[r²SCAN] Ag3SnSe3 (R-3): energy above hull = 75 meV/atom, cohesive energy = 2.96 eV/atom, states at Fermi level = 0.31 per eV per atom, unenhanced Sommerfeld coefficient = 5.18 mJ/(mol K²), density = 6.78 g/cm³, formation energy with spin-orbit coupling = -0.179 eV/atom
[PBEsol+DMFT] MoP2 (Cmc21), at 12 GPa: electronic heat capacity coefficient γ = 1.341 mJ/(mol K²)